Calculated properties

Compound; Space group; Case; Functional; Formation energy [eV per atom]; experiment
LiPtNiGa; F-43m; -; DFT (PBEsol); -0.53; -
HgF; I4/mmm; -; r2SCAN+rVV10; -1.38; formation enthalpy = -1.26 eV/atom (298 K)
BaAuSb₃; P2₁/m; -; r2SCAN+rVV10; -0.55; -
Zr₀.₃₆₄Sn₀.₆₃₆Se₂; P-3m1; chemically disordered alloy; r2SCAN+rVV10; -0.81; -
Sr₄Rh₂HfO₉; P321; -; DFT (r2SCAN); -2.62; -
CsTl₂NbO₄; Pmn2₁; -; r2SCAN+rVV10; -1.92; -
ZnIn₂S₄; P-42m; -; DFT (r2SCAN); -0.81; -
BeF₂; I-42d; -; hybrid DFT (HSE06); -3.42; BeF2 (phase not stated): formation enthalpy = -1026.8 kJ/mol (298 K)
CaIrAl; Pnma; -; DFT (r2SCAN); -0.73; -
Ti₃Zn₄Al₂; C2/m; -; DFT (r2SCAN); -0.32; -
ordered Hf₀.₅Ti₂.₅C₂; P3m1; -; PET-OMat-S (machine-learned potential); -0.72; -
FeAlGe; I4mm; -; SCAN; -0.18; -
La₃Co₃Au; P2₁/m; -; DFT (r2SCAN); -0.18; -
CaAs₂; P2₁/m; -; DFT (r2SCAN); -0.86; -
Ta₂CoAl₃; R-3m; -; DFT (PBEsol); -0.40; -
BaInGaO4; Imma; -; DFT (PBEsol); -1.99; -